A Sb-for-Te substitution in RbAuTe (space group P6₃/mmc, #194) (1 in 8) was studied in HSE06, where its calculated energy gap between occupied and unoccupied states equals 0.000 eV.

K₂ReO₃ (space group P6₃/mcm, #193) was studied in r2SCAN, where its hole eff. mass (ab plane) equals 8.0 m_e and its hole effective mass along the c axis equals 9.7 m_e.

Within WC, NbVF6 (space group I4/mmm) (+3% biaxial strain in the (001) plane) is found to have a DOS within ~0.4 eV of E_F of 0.496 states/eV per atom and a maximum local spin moment of 2.390 μB.

CaMg₈Ni₄ (space group I4/mmm, #139) was studied in r2SCAN, where its unsigned quadrupole coupling constant (QCC) of Ni equals 14.4 MHz and its frequency of the uppermost Ni NQR line equals 7.23 MHz.